With HSE06, we obtain for a neutral Ge vacancy in Ca2Zn2SiGe (space group P-6m2) (24-atom cell) an electronic density of states near the Fermi level (within about 0.4 eV) of 0.277 states/eV per atom.
With PBEsol, we obtain for Br1 Ca1 O6 Rh1 (space group P312) (remark: doubtful) a low-frequency dielectric constant of 21.